Simulation summary

LaFeGa4 (No. 51) by r²SCAN => unit cell volume 220.6 Å³, number of atoms in the cell 12
Sn6Ge5Si (No. 156) by PET-MAD-S 1.6 (machine-learned potential) => volume of the unit cell 347.3 Å³, number of formula units Z 1
RbCu4Sn2 (No. 166) by r²SCAN => volume of the unit cell (hexagonal axes) 454.0 Å³, number of atoms in the cell 21
Ag2BeSiTe4 (No. 121) by HSE06+D3 => unit cell volume (Z = 2) 426.6 Å³
Ti2SSe3 (No. 156) by PBE+D3(BJ) => cell volume 119.5 Å³, number of formula units Z 1
NaAuGa3 (I4mm) by r2SCAN+rVV10 => unit cell volume 193.9 Å³, number of atoms in the cell 10
ScBiSe3 (No. 11) by HSE => unit cell volume 286.7 Å³, number of atoms in the cell 10, volume per atom 28.67 Å³
SrIn2P2 (No. 194) by HSEsol => volume of the unit cell (Z = 2) 255.1 Å³, volume per atom 25.51 Å³
Ni5GeGa (P4/mmm) by r2SCAN+rVV10 => volume of the conventional unit cell 83.12 Å³, number of atoms in the cell 7
Fr2SeBr6 (No. 225) by r2SCAN+rVV10 => cell volume V (Z = 4) 1262 Å³, volume per atom 35.06 Å³
TiAlSi (Cmcm) by PET-OMAD-S (machine-learned potential) => unit cell volume 176.3 Å³, number of atoms in the cell 12, volume per atom 14.69 Å³
Al5As4Sb (No. 160) by SevenNet-0 (machine-learned potential) => volume of the conventional unit cell (hexagonal axes) 740.8 Å³, number of formula units Z 3, volume per atom 24.69 Å³